Simulation summary

Within PBEsol+DMFT at 600 K with J = 1 eV and a fixed double counting, paramagnetic, A-site-ordered perovskite CaCu₃Fe₄O₁₂ (Im3̄, no. 204) (j: 1.0, double counting: fixed, kelvin: 600) is found to have a DMFT gap in the paramagnetic phase of 0.0 eV, a maximum single-axis long-lived local moment of the paramagnetic phase from DMFT of 3.3 μ_B and a max. local √⟨m_z²⟩ (DMFT) of 3.52 μ_B.
tetragonal K₂TcO₄ (I4/mmm, no. 139) (double counting: following, kelvin: 600) was studied in PBEsol+DMFT at 600 K, paramagnetic, where its DMFT gap in the paramagnetic phase equals 0.0 eV, its effective mass enhancement from dynamical mean-field theory equals 1.2, its electronic specific heat coefficient γ per formula unit from dynamical mean-field theory equals 10.4 mJ/(mol K²), its maximum single-axis long-lived local moment of the paramagnetic phase from DMFT equals 0.3 μ_B and its max. local √⟨m_z²⟩ (DMFT) equals 1.69 μ_B.
MnAgZn (Pnma) (double counting: fixed, kelvin: 600) was studied in PBEsol+DMFT at 600 K with a fixed double counting, paramagnetic, where its DMFT gap in the paramagnetic phase equals 0.0 eV, its maximum single-axis long-lived local moment of the paramagnetic phase from DMFT equals 3.6 μ_B and its max. local √⟨m_z²⟩ (DMFT) equals 3.72 μ_B.
Within PBEsol+DMFT at 600 K with a fixed double counting, paramagnetic, tetragonal KNi₄Te₂Se₂ (I4/mmm, no. 139) (double counting: fixed, kelvin: 600) is found to have a DMFT gap in the paramagnetic phase of 0.0 eV, an effective mass enhancement from dynamical mean-field theory of 1.7, an electronic specific heat coefficient γ per formula unit from dynamical mean-field theory of 34.6 mJ/(mol K²), a maximum single-axis long-lived local moment of the paramagnetic phase from DMFT of 0.2 μ_B and a max. local √⟨m_z²⟩ (DMFT) of 1.04 μ_B.